Computed values

| compound | space group | method | remark | result |
|---|---|---|---|---|
| Tl3Cu2F7 | I4/mmm | r2SCAN+U | - | average Bader charge of Tl 0.88 e; average Bader charge of Cu 1.44 e; average Bader charge of F -0.79 e |
| amorphous AlSiOxNy (Al:Si = 59:41, O:N = 76:24) | - | r²SCAN | a learned potential made the glass | calculated bandgap with tail states 3.600 eV |